First-principles data

Task: estimate the LDA result for Si$_{2}$Zr [Cmcm, orthorhombic].
Answer: volume of the conventional unit cell 192.1 Å³ and number of atoms in the cell 12

Task: estimate the r²SCAN result for Ga$_{2}$Gd [P6/mmm, hexagonal].
Answer: unit cell volume 63.81 Å³, number of atoms in the cell 3 and volume per atom 21.27 Å³

Task: estimate the r²SCAN result for Y2CSb [R-3m].
Answer: unit cell volume (hexagonal axes, 12 atoms) 265.3 Å³

Task: estimate the r²SCAN result for Ba$_{2}$CrO$_{6}$Ru [P$\bar{6}$m2, hexagonal].
Answer: conventional cell volume (20 atoms) 267.4 Å³ and volume per atom 13.37 Å³

Q: What does GFN1-xTB (tight binding) give for Al$_{3}$As$_{3}$InP [Pmm2, orthorhombic]?
A: The unit cell volume (8 atoms) is 182.5 Å³.

Task: estimate the r2SCAN+rVV10 result for CrS2 [P-3m1].
Answer: cell volume V 51.69 Å³ and number of atoms in the cell 3

Task: estimate the r²SCAN result for Ba3Mg3SbAs2H3 [R3].
Answer: conventional cell volume (hexagonal axes) 852.3 Å³, number of formula units Z 3 and volume per atom 23.68 Å³

Q: What does SevenNet-0+D3(BJ) (machine-learned potential) give for TiSiCO6 [P2]?
A: The cell volume is 121.8 Å³ and the number of atoms in the cell is 9.